Calculated properties

r²SCAN run on stillwellite-type LaGeBO5 [#144] finished: mean on site force constant (La) = 175 N/m, mean on site force constant (Ge) = 613 N/m, mean on site force constant (B) = 468 N/m, mean on site force constant (O) = 298 N/m
HSE run on ferroelectric orthorhombic HfO2, As substituting for O (As(O)), site at 0.13 0.43 0.36, multiplicity 4, Wyckoff letter a (remark: further charges may be stable) finished: transition level above valence band (+3/+1) = 2.51 eV, transition level below conduction band (+3/+1) = 3.57 eV, transition level above valence band (+1/0) = 3.36 eV, transition level below conduction band (+1/0) = 2.73 eV, transition level above valence band (0/-1) = 3.42 eV, transition level below conduction band (0/-1) = 2.66 eV
r²SCAN run on half-Heusler MgCuSb finished: shear modulus = 43.9 GPa, Young's modulus = 110 GPa, Poisson ratio = 0.26, density = 5.88 g/cm³, hydrostatic bulk modulus = 75.4 GPa, universal anisotropy index = 0.32
r2SCAN+rVV10 run on triclinic AuPS4 [#2] finished: mean phonon frequency (Au) = 112 cm-1, mean phonon frequency (P) = 411 cm-1, mean phonon frequency (S) = 255 cm-1
HSE run on B19 TiAu [#51], biaxial ε_∥ = +1%, (001) plane finished: lowest optical phonon at the zone centre (negative if imaginary) = 73.32 cm⁻¹
r²SCAN run on V2CS [R-3m] (remark: The state that began with all its spins parallel has lost its moments, and lies 20 meV per spin above this order in r2SCAN, which is far less than parallel spins do in the model. So its spins don't follow the model, and none of these values can be relied on) finished: mean spins with what they induce (V) = 0.81 μB
r2SCAN+rVV10 run on triclinic Pb4Cd2O4BrCl3 [#1], biaxial ε_∥ = -0.75%, (010) plane finished: lattice constant a = 6.395 Å, lattice constant b = 7.036 Å, lattice constant c = 7.588 Å, density = 7.159 g/cm³, mean distance to the nearest neighbour = 2.365 Å, shortest distance from O to its first shell of neighbours = 2.132 Å
evGW0@PBEsol run on TeS2 [C2] finished: calculated smallest direct gap = 2.205 eV
r2SCAN+rVV10 run on trigonal Pd2SnTe3 [#164] finished: formation energy = -0.4 eV per atom
r²SCAN run on monoclinic Zr3Cu2Al4 [#12] finished: shear modulus = 81.2 GPa, Young's modulus = 199 GPa, Poisson ratio = 0.23, density = 5.46 g/cm³, hydrostatic bulk modulus = 121 GPa, universal anisotropy index = 0.45
r2SCAN+rVV10 run on single-layer WSSe (S side down) contacted by Nb (100) (remark: the sheet didn't stay whole) finished: unrelaxed work of separation = 3.750 J/m², spacing = 2.045 Å, work function of the contact = 3.634 eV, change of vacuum level on adding the sheet = 0.412 eV
revTPSS run on reedmergnerite (NaSi3BO8) finished: formation energy = -2.7 eV per atom
HSE run on rhombohedral YRhH6 [#166] finished: volume = 8 Å³ per atom
r2SCAN+rVV10 run on monoclinic SiTe2 [#14] finished: electron mass (at 2° from [101]) = 0.74 m_e, electron mass (at 3° from [10−1]) = 1.5 m_e, electron mass (along b) = 6.1 m_e
HSE run on SrCd2Br6 [C2/m] finished: calculated least direct gap = 3.91 eV, calculated band gap with spin-orbit coupling = 3.80 eV, calculated least direct gap with spin-orbit coupling = 3.80 eV
r²SCAN run on tetragonal Mo2Rh3Zn [#123] finished: colour CIELAB (L*) = 84, colour CIELAB (a*) = 0.00, colour CIELAB (b*) = 0.00, colour CIELAB (C*) = 0.00
r²SCAN run on tetragonal NiRh4ZnIn2 [#123] finished: log moment slope with log volume = 0.57, hydrostatic bulk modulus = 187 GPa
r2SCAN shifted to the HSE06 gap run on Ni2In-type SrF2 finished: refractive index at 589 nm (across c) = 1.55, refractive index at 589 nm (along c) = 1.52; vs lab value: SrF2 (Fm-3m): refractive index = 1.43 (single crystal, at 1064 nm), refractive index = 1.442 (at 589 nm, 298 K)
GGA-PBEsol run on tetragonal CaNi4GeP2 [#123] finished: lowest optical phonon at the zone centre (negative if imaginary) = 115.6 cm⁻¹, resistivity from phonons at 300 K (in the basal plane) = 16.61 μΩ cm, resistivity from phonons at 300 K (along c) = 25.88 μΩ cm, electron-phonon coupling constant λ = 0.315, electrons' mean free path at 300 K = 6.947 nm
HSE run on triclinic Ga8Ti7WO28 [#1] finished: formation energy = -2.4 eV per atom
r2SCAN+SOC run on (100)-oriented orthorhombic TaNb2Mo3 surface [#35], film 9.6 angstroms in thickness (remark: doubtful: it includes the strain energy of another functional's geometry) finished: surface energy = 3.2 J/m²
r2SCAN+U run on monoclinic Pb2MnAlO2(BO3)2 [#14] finished: electrons per atom (filled shells, Pb 6s) = 1.8, band centre from the valence band top (filled shells, Pb 6s) = -6.40 eV, electrons per atom (filled shells, Pb 6p) = 1.0, band centre from the valence band top (filled shells, Pb 6p) = -3.75 eV, electrons per atom (filled shells, Mn 3d) = 4.9, band centre from the valence band top (filled shells, Mn 3d) = -3.80 eV
r2SCAN+rVV10 run on triclinic C12H12BN8Tl [#2] finished: energy above hull = 178 meV/atom, cohesive energy = 5.02 eV/atom, density = 2.32 g/cm³, formation energy with spin-orbit coupling = -0.084 eV/atom
r2SCAN with HSE06 band edges run on tetragonal SrTiN2 [#129], Sr self-interstitial (Sr(i)) (remark: further charges may be stable) finished: transition level above valence band (+2/+1) = 1.93 eV, transition level below conduction band (+2/+1) = 0.03 eV, transition level above valence band (+1/0) = 1.95 eV, transition level below conduction band (+1/0) = 0.01 eV